{"compound": "Co3TeO8", "space_group": "R-3m", "method": "r2SCAN+U+rVV10", "density [g/cm³]": 5.66}
{"compound": "SnInTa6", "space_group": "No. 200", "method": "r²SCAN", "density [g/cm³]": 14.74, "mean distance to the nearest neighbour [Å]": 2.724, "lattice constant a [Å]": 5.297, "mean distance from Sn to its 12 nearest neighbours [Å]": 2.960, "mean distance from In to its 12 nearest neighbours [Å]": 2.962}
{"compound": "Nb4Ge3Sn", "space_group": "Pm", "method": "r²SCAN", "density [g/cm³]": 7.563, "mean distance to the nearest neighbour [Å]": 2.698, "lattice constant a [Å]": 7.226, "lattice constant b [Å]": 2.874, "lattice constant c [Å]": 7.522, "β of the conventional cell [°]": 95.48}
{"compound": "PtSc6Cl10", "space_group": "P-1", "method": "r²SCAN", "density [g/cm³]": 3.31, "energy above competing phases [meV/atom]": -5, "cohesive energy [eV/atom]": 4.63}
{"compound": "Bi2K4H", "space_group": "No. 135", "method": "r²SCAN", "density [g/cm³]": 3.72, "energy above competing phases [meV/atom]": 165, "cohesive energy [eV/atom]": 1.75, "states at Fermi level [per eV per atom]": 0.28}
{"compound": "orthorhombic perovskite thulium orthoferrite", "method": "HSE", "density [g/cm³]": 8.30, "energy above competing phases [meV/atom]": 10, "expt.": "density 8.155 g/cm³ (single crystal, X-ray density, X-ray diffraction)"}
{"compound": "AgNiF5", "space_group": "C2/c", "method": "r2SCAN+U", "density [g/cm³]": 4.71}
{"compound": "amorphous Ge28S56Se16", "method": "r2SCAN+rVV10", "remark": "a learned potential made the glass", "density [g/cm³]": 2.882, "Young's modulus [GPa]": 12.090, "mean coordination": 2.557, "mean bond length [Å]": 2.251, "formation energy [eV/atom]": -0.219}
{"compound": "Sr2Ba7", "space_group": "No. 162", "method": "r²SCAN", "density [g/cm³]": 3.17}
{"compound": "Sr2PtGa3", "space_group": "P-6m2", "method": "r²SCAN", "density [g/cm³]": 6.40, "energy above competing phases [meV/atom]": 21, "cohesive energy [eV/atom]": 3.70, "states at Fermi level [per eV per atom]": 0.59}
{"compound": "Al5La3O12 garnet", "method": "r²SCAN", "density [g/cm³]": 5.19, "energy above competing phases [meV/atom]": 69, "cohesive energy [eV/atom]": 6.66}
{"compound": "GaMg2LaO5", "space_group": "No. 2", "method": "r²SCAN", "density [g/cm³]": 5.62, "energy above competing phases [meV/atom]": 78, "cohesive energy [eV/atom]": 5.60}
{"compound": "Co2RhSb3", "space_group": "P-6m2", "method": "r2SCAN+rVV10", "density [g/cm³]": 9.37, "energy above competing phases [meV/atom]": 88, "cohesive energy [eV/atom]": 4.23, "states at Fermi level [per eV per atom]": 0.48}
{"compound": "Ru3CuNi2Pt2", "space_group": "No. 107", "method": "GGA-PBEsol", "density [g/cm³]": 14.11, "mean distance to the nearest neighbour [Å]": 2.565, "lattice constant a [Å]": 3.764, "lattice constant c [Å]": 14.53, "mean distance from Cu to its 12 nearest neighbours [Å]": 2.595, "mean distance from Ru to its 12 nearest neighbours [Å]": 2.635}
{"compound": "calcium metaborate-I", "method": "r²SCAN", "density [g/cm³]": 2.72, "energy above competing phases [meV/atom]": 17, "cohesive energy [eV/atom]": 6.58, "expt.": "density 2.715 g/cm³ (single crystal, X-ray density, X-ray diffraction)"}
{"compound": "Pd3Co2Fe11", "space_group": "No. 221", "method": "r²SCAN", "density [g/cm³]": 8.70, "energy above competing phases [meV/atom]": 76, "cohesive energy [eV/atom]": 4.61, "states at Fermi level [per eV per atom]": 0.63}
{"compound": "FeBa2SbO6", "space_group": "No. 225", "method": "r2SCAN+U", "density [g/cm³]": 6.82, "energy above competing phases [meV/atom]": -59}
{"compound": "V2SiAs", "space_group": "P-6m2", "method": "GGA-PBEsol", "density [g/cm³]": 6.15, "states at Fermi level [per eV per atom]": 0.78}
{"compound": "amorphous Hf61La31Zr8 oxide", "method": "r2SCAN+rVV10", "remark": "a learned potential made the glass", "density [g/cm³]": 8.02}
{"compound": "SnHgCu2Te3Se", "space_group": "No. 8", "method": "r²SCAN", "density [g/cm³]": 6.54, "energy above competing phases [meV/atom]": 16, "cohesive energy [eV/atom]": 2.82, "states at Fermi level [per eV per atom]": 0.03}
{"compound": "GeRuO4", "space_group": "P21/c", "method": "r²SCAN", "density [g/cm³]": 6.61, "cohesive energy [eV/atom]": 5.09}
{"compound": "SnHfBiO6", "space_group": "No. 102", "method": "r²SCAN", "density [g/cm³]": 8.35}
{"compound": "ReMnNb10", "space_group": "No. 139", "method": "r²SCAN", "density [g/cm³]": 9.478, "mean distance to the nearest neighbour [Å]": 2.785, "lattice constant a [Å]": 4.553, "lattice constant c [Å]": 19.78, "mean distance from Mn to its 8 nearest neighbours [Å]": 2.746, "mean distance from Re to its 8 nearest neighbours [Å]": 2.746}
{"compound": "MgBe4S5", "space_group": "P21", "method": "r2SCAN+rVV10", "density [g/cm³]": 2.32, "energy above competing phases [meV/atom]": 49, "cohesive energy [eV/atom]": 4.56}